Simulation summary

Crystal, Space group, System, Functional, Remark, Result, observed
TiWTaAl, "F4̄3m, No. 216", keeping the TiWMoAl lattice, PBEsol, -, frequency of the lowest Γ-point optical mode (negative values denote imaginary frequencies) 150.7 1/cm, -
Li3Sb, Fm-3m, -, PBEsol, -, frequency of the lowest Γ-point optical mode (negative values denote imaginary frequencies) 176.3 1/cm, -
antifluorite Na₂Se, "Fm3̄m, No. 225", -, PBEsol, -, frequency of the lowest Γ-point optical mode (negative values denote imaginary frequencies) 157.7 1/cm; average κ_L at 300 K 4.169 W/mK; average lattice thermal conductivity of the isotopically pure crystal at 300 K 4.214 W/mK, -
SiC, P3m1, -, PBEsol, -, frequency of the lowest Γ-point optical mode (negative values denote imaginary frequencies) 174.5 1/cm; average κ_L at 300 K 296.8 W/mK; κ_ph(300 K) perpendicular to the c axis 343.1 W/mK; lattice contribution to the c-axis thermal conductivity at 300 K 204.4 W/mK; average lattice thermal conductivity of the isotopically pure crystal at 300 K 333.5 W/mK, "SiC (4H, P63mc): thermal conductivity 345 W/(m K) (single crystal, along c, 300 K, semi-insulating); SiC (6H, P63mc): thermal conductivity 4.9 W/(cm K) (293 K, doping 1e17 cm-3), thermal conductivity 4.9 W/(cm K) (single crystal, in the basal plane, 300 K, n-type, N impurity 1e17 per cm3, longitudinal heat flow)"
HfZrN₂, "P6̄m2, No. 187", -, PET-OMAD-S (machine-learned potential), -, frequency of the lowest Γ-point optical mode (negative values denote imaginary frequencies) 151.5 1/cm, -
Ta2VCN2, Amm2, -, PBEsol, -, frequency of the lowest Γ-point optical mode (negative values denote imaginary frequencies) 176.0 1/cm; λ_ep 0.270; electronic mean free path at T = 300 K 9.975 nm, -
TiAgCu₂, "I4̄m2, No. 119", -, EAM (force field), doubtful: it relaxed to a cell whose proportions differ from the given one's by over 8%, frequency of the lowest Γ-point optical mode (negative values denote imaginary frequencies) 127.5 1/cm, -
WMoC, "P3m1, No. 156", -, r²SCAN, -, frequency of the lowest Γ-point optical mode (negative values denote imaginary frequencies) 159.8 1/cm; phonon-induced electrical resistivity parallel to the basal plane at 300 K 17.16 μΩ cm; c-axis resistivity due to electron-phonon scattering at 300 K 10.02 μΩ cm; λ_ep 0.560; electronic mean free path at T = 300 K 5.822 nm, -
wurtzite ZnO, P63mc, +2.25% uniaxial strain along [0001], PBEsol, -, frequency of the lowest Γ-point optical mode (negative values denote imaginary frequencies) 87.53 1/cm, -
hcp Ir, -, "+2% (0001) biaxial strain, out-of-plane dimension fixed", PET-MAD-S 1.6 (machine-learned potential), -, frequency of the lowest Γ-point optical mode (negative values denote imaginary frequencies) 101.4 1/cm, -
TiSiC₂, "P6₃mc, No. 186", -, MACE-MPA-0 (machine-learned potential), -, frequency of the lowest Γ-point optical mode (negative values denote imaginary frequencies) 116.0 1/cm, -
BeZnS₂, "P3m1, No. 156", +1% uniaxial strain parallel to [0001], PBEsol, -, frequency of the lowest Γ-point optical mode (negative values denote imaginary frequencies) 108.6 1/cm; average κ_L at 300 K 30.96 W/mK; κ_ph(300 K) perpendicular to the c axis 33.40 W/mK; lattice contribution to the c-axis thermal conductivity at 300 K 26.09 W/mK; average lattice thermal conductivity of the isotopically pure crystal at 300 K 33.36 W/mK, -
ScAlN₂, "R3m, No. 160", -, PBEsol, -, frequency of the lowest Γ-point optical mode (negative values denote imaginary frequencies) 161.6 1/cm; average κ_L at 300 K 76.66 W/mK; κ_ph(300 K) perpendicular to the c axis 91.15 W/mK; lattice contribution to the c-axis thermal conductivity at 300 K 47.66 W/mK; average lattice thermal conductivity of the isotopically pure crystal at 300 K 76.71 W/mK, -
ScYN₂, "P4/nmm, No. 129", -, PBEsol, -, frequency of the lowest Γ-point optical mode (negative values denote imaginary frequencies) 136.6 1/cm, -
AlRhCu₆, "P6̄m2, No. 187", -, MACE-MPA-0 (machine-learned potential), -, frequency of the lowest Γ-point optical mode (negative values denote imaginary frequencies) 86.03 1/cm, -
Ga2AlAs3, I-4m2, -, PBEsol, -, frequency of the lowest Γ-point optical mode (negative values denote imaginary frequencies) 71.77 1/cm; average κ_L at 300 K 30.31 W/mK; κ_ph(300 K) perpendicular to the c axis 33.43 W/mK, -
fluorite-type AuGa₂, -, under 2.5 GPa, PBE+D3, -, frequency of the lowest Γ-point optical mode (negative values denote imaginary frequencies) 154.3 1/cm, -
Pb₂SnSe₃, "P3̄m1, No. 164", -, MACE-MPA-0 (machine-learned potential), -, frequency of the lowest Γ-point optical mode (negative values denote imaginary frequencies) 37.62 1/cm, -
HfSiC₂, "P4̄m2, No. 115", -, PET-OMat-S+D3(BJ) (machine-learned potential), -, frequency of the lowest Γ-point optical mode (negative values denote imaginary frequencies) 194.4 1/cm, -
TaMo3, Pm-3m, -, PBEsol, -, frequency of the lowest Γ-point optical mode (negative values denote imaginary frequencies) 104.2 1/cm, -
Ti3WAl2C2, P3m1, -, PET-MAD-S 1.6 (machine-learned potential), -, frequency of the lowest Γ-point optical mode (negative values denote imaginary frequencies) 86.77 1/cm, -
RhNiAl₂, "P4/mmm, No. 123", -, MACE-MPA-0 (machine-learned potential), -, frequency of the lowest Γ-point optical mode (negative values denote imaginary frequencies) 130.0 1/cm, -
CrB-type NbB, "Cmcm, No. 63", "+1% uniaxial deformation along [010], cell otherwise fixed", PBEsol, -, frequency of the lowest Γ-point optical mode (negative values denote imaginary frequencies) 226.8 1/cm; λ_ep 0.238; electronic mean free path at T = 300 K 16.14 nm, -
HfTi₂N₃, "I4/mmm, No. 139", -, PBEsol, -, frequency of the lowest Γ-point optical mode (negative values denote imaginary frequencies) 162.2 1/cm; phonon-induced electrical resistivity parallel to the basal plane at 300 K 19.61 μΩ cm; c-axis resistivity due to electron-phonon scattering at 300 K 44.55 μΩ cm; λ_ep 0.760; electronic mean free path at T = 300 K 3.625 nm, -